[r²SCAN+rVV10] monoclinic C₇H₅FO₂ (space group P2₁/c, monoclinic): average partial charge on carbon by Bader partitioning = 0.31 e, average partial charge on hydrogen by Bader partitioning = 0.20 e, average partial charge on oxygen by Bader partitioning = -1.24 e, average partial charge on fluorine by Bader partitioning = -0.69 e
[DFT (r2SCAN)] LiY2PtO6 (space group P21/c): valence-band separation E_v1 − E_v2 within the VBM spin channel = 0.00 eV
[r²SCAN+rVV10] trigonal Tl₃Cu₂PdBr₈ (thallium copper palladium bromide) (space group P3̄m1, trigonal): calculated bandgap energy = 0.0 eV
[hybrid DFT (HSE06)] trigonal Y₃CuAl₃Ge₂ (yttrium copper aluminum germanide) (space group P31m, trigonal), neutral vacant yttrium site (Va_Y), cell size N_atoms = 27: electronic DOS in a window of about ±0.4 eV centered on the Fermi energy = 0.344 states/eV per atom